First-principles data

- Ga2Cu3Ni4 (P-3m1, No. 164): r²SCAN Im ε_inter at ħω = 0.5 eV 76, Im ε_inter at ħω = 0.75 eV 72, Im ε_inter at ħω = 1 eV 34, Im ε_inter at ħω = 1.25 eV 22, Im ε_inter at ħω = 1.5 eV 19, Im ε_inter at ħω = 2 eV 14
- SnAlPt5 (P4/mmm, No. 123): r²SCAN Im ε_inter at ħω = 3 eV 13, Im ε_inter at ħω = 5 eV 6.5
- Au2AgMg2 (P4/mbm, No. 127): r²SCAN Im ε_inter at ħω = 0.5 eV 98, Im ε_inter at ħω = 0.75 eV 62, Im ε_inter at ħω = 1 eV 34, Im ε_inter at ħω = 1.25 eV 22, Im ε_inter at ħω = 1.5 eV 21, Im ε_inter at ħω = 2 eV 9.6
- ZnTi4GeN2 (P-6m2, No. 187): r²SCAN Im ε_inter at ħω = 3 eV 12, Im ε_inter at ħω = 5 eV 9.5
- Pd2CaBaP2 (P-3m1, No. 164): r²SCAN Im ε_inter at ħω = 0.5 eV 2.6, Im ε_inter at ħω = 0.75 eV 9.2, Im ε_inter at ħω = 1 eV 21, Im ε_inter at ħω = 1.25 eV 9.9, Im ε_inter at ħω = 1.5 eV 6.5, Im ε_inter at ħω = 2 eV 6.2
- Ca2Rh4PdSb3 (P-4m2): r²SCAN Im ε_inter at ħω = 3 eV 9.3, Im ε_inter at ħω = 5 eV 6.1
- Pt3IrB2 (C2/m, No. 12): r²SCAN Im ε_inter at ħω = 0.5 eV 93, Im ε_inter at ħω = 0.75 eV 47, Im ε_inter at ħω = 1 eV 33, Im ε_inter at ħω = 1.25 eV 23, Im ε_inter at ħω = 1.5 eV 18, Im ε_inter at ħω = 2 eV 15
- IrCo3Ti4 (R-3m, No. 166): r²SCAN Im ε_inter at ħω = 3 eV 27, Im ε_inter at ħω = 5 eV 12
- AlAgPd6 (P4/mmm, No. 123): r²SCAN Im ε_inter at ħω = 3 eV 9.0, Im ε_inter at ħω = 5 eV 5.3
- Rh3HfSc2Si3 (Amm2, No. 38): r²SCAN Im ε_inter at ħω = 0.5 eV 23, Im ε_inter at ħω = 0.75 eV 21, Im ε_inter at ħω = 1 eV 24, Im ε_inter at ħω = 1.25 eV 23, Im ε_inter at ħω = 1.5 eV 23, Im ε_inter at ħω = 2 eV 15
- L12 Al3Mg: r²SCAN Im ε_inter at ħω = 0.5 eV 70, Im ε_inter at ħω = 0.75 eV 100, Im ε_inter at ħω = 1 eV 88, Im ε_inter at ħω = 1.25 eV 35, Im ε_inter at ħω = 1.5 eV 26, Im ε_inter at ħω = 2 eV 38
- MgRh2As (P4/mmm): r²SCAN Im ε_inter at ħω = 0.5 eV 26, Im ε_inter at ħω = 0.75 eV 30, Im ε_inter at ħω = 1 eV 24, Im ε_inter at ħω = 1.25 eV 20, Im ε_inter at ħω = 1.5 eV 18, Im ε_inter at ħω = 2 eV 21